DFT results

r2SCAN predicts that Sn2Ag2Y (#139) has a Drude plasma frequency of 4.04 eV, an rms band velocity at the Fermi level of 7.92 ×10⁵ m/s, a resistivity–mean free path product (ρλ) of 25.2 ×10⁻¹⁶ Ω m², an ωp,min of 3.66 eV, a largest intraband plasma frequency of 4.22 eV and a ρλ along the most favorable axis of 24.6 ×10⁻¹⁶ Ω m².
r2SCAN gives Al9Ru5Y2 (#139) a bare conduction-electron plasma energy Ep of 2.12 eV, a lowest bare plasma energy over all polarisations of 2.03 eV, an energy of the lowest plasmon mode of 18.05 eV, a total solar absorptance of an opaque surface of 51 %, a luminous transmittance T_lum for a 10 nm thin film of 25 % and a spectral width of the indefinite-permittivity range of 0.00 eV.